crystal & space group & functional & result \\
\hline
PtAl & P4/mmm & MACE-MPA-0 (machine-learned potential) & unit cell volume 29.48 Å³; number of atoms in the cell 2 \\
ordered Mg$_{0.25}$Zn$_{0.25}$Cd$_{0.5}$S$_{0.5}$Se$_{0.5}$ & Pm & DFT-LDA & unit cell volume (8 atoms) 191.2 Å³ \\
Bi3InS6 & P21/m & r2SCAN+rVV10 & unit cell volume (Z = 2) 490.0 Å³ \\
cesium cyanide & R3m & r2SCAN meta-GGA & unit cell volume (hexagonal axes) 228.5 Å³; number of formula units Z 3 \\